Computed values

According to r2SCAN, Fe6PdPt5 [Immm] has a formation energy of -0.31 eV/atom.
At the HSE06 + SOC level, electrons in the conduction band of α-Li₃BO₃ shows a (S²σ/τ)_max at T = 300 K of 3.7 ×10¹⁰ W/(m K² s), a (S²σ/τ)_max at T = 600 K of 10 ×10¹⁰ W/(m K² s) and a (S²σ/τ)_max at T = 900 K of 18 ×10¹⁰ W/(m K² s).
According to r2SCAN, NaZn₂BO₄ [I4̄2m] has an electron DOS effective mass of 0.36 m0, an effective conduction band density of states (300 K) of 5.4e+18 per cm³, a ΔE to next CB of 4.56 eV, a hole mass of 1.9 m0, a hole density-of-states effective mass of 3.2 m0 and a N_V (300 K) of 1.4e+20 per cm³.
According to LAK, Mg₅TaO₆ [C2/m] (remark: doubtful: a missing or small moment may come from starting with too little spin, or none) has an electronic density of states near the Fermi level (within about 0.4 eV) of 0.382 states/eV per atom.